DFT results

Y2Sc2InN5 [Imm2] | r2SCAN meta-GGA | unit-cell parameter a: 3.320 angstrom | length of lattice vector b: 4.734 angstrom | lattice parameter c: 16.55 angstrom | calculated density: 5.776 g/cm³ | average nearest-neighbor distance: 2.308 angstrom